HSE06 gives Ti6Ge2Pt [P-62m] a mean atomic volume of 16 Å^3/atom.
HSE06 gives a nearest-neighbor W$_{Hf}$–V$_{Zr}$ pair in HfZrO$_4$ (HZO) [#7] (ordered arrangement of the alloy atoms) (remark: the host may rearrange around W_Hf–v_Zr(+1); a level of W_Hf–v_Zr may be missing) a total magnetic moment in charge state +1 of 1 μB.
r2SCAN predicts that Pd$_4$CuIn [#12] has an unscreened free-carrier plasma energy ħω_p of 6.07 eV, a minimum unscreened ħω_p over polarizations of 5.82 eV, a plasmonic quality factor −ε$_1$/ε$_2$ at 633 nm of 0.45, an α$_s$ (opaque sample) of 34 %, a luminous transmittance of a 10 nm thick film of 30 % and a hyperbolic window width of 0.00 eV.
r2SCAN gives B$_{14}$Co$_{13}$Fe$_{63}$Ti$_{10}$ metallic glass (remark: a learned potential made the glass) a volumetric mass density of 7.22 g/cm³.